| Compound | Space group | Case | Theory | Remark | Theoretical band gap E$_g$ [eV] | expt. |
|---|---|---|---|---|---|---|
| zinc-blende InP | F-43m | - | B3LYP | - | 1.75 | band gap 1.34 eV (zinc blende, 300 K) |
| GaIn$_2$Cu$_3$S$_3$Se$_3$ | P31m | - | DFT-PBE | - | 0.00 | - |
| Al$_2$MgGeSb$_4$ | I$\bar{4}$ | - | DFT-HSE06 | - | 0.62 | - |
| ordered K$_{1.5}$Li$_{0.5}$AgAs | C2/m | - | DFT-HSE06 | - | 1.72 | - |
| antifluorite Mg2Ge | Fm-3m | at 4.5 GPa | LDA (VWN) | doubtful: so small a gap may close between the k-points | 0.07 | Mg2Ge (antifluorite, Fm-3m) at ambient pressure: band gap 0.54 eV (298 K, indirect) |
| GaHgF$_4$ | P$\bar{1}$ | - | DFT-HSE06 | - | 4.18 | - |
| zinc-blende Si$_{0.5}$Ge$_{0.5}$ | F$\bar{4}$3m | biaxially strained by -1.5% in the (001) plane | PBE0 | - | 1.57 | Si0.5Ge0.5 (alloy, amorphous): optical gap 1.45 eV (film, hydrogenated a-Si,Ge:H, about 50 at.% Ge, glow discharge, Tauc plot) |
| TlAgZrTe3 | Cmc21 | - | DFT-HSE06 | - | 0.87 | - |
| ZnAlLi$_2$ | Pmma | 2/2 superlattice | DFT-PBE | - | 0.00 | - |
| B$_8$O$_{11}$Cl$_2$ | Cmc2$_1$ | - | DFT-r2SCAN | - | 6.92 | - |
| NaBaCl3 | Cmcm | - | DFT-HSE06 | - | 6.23 | - |
| ordered Ba$_{0.5}$Ca$_{0.5}$Cl$_2$ | P2$_1$/c | - | r²SCAN+rVV10 | - | 6.09 | - |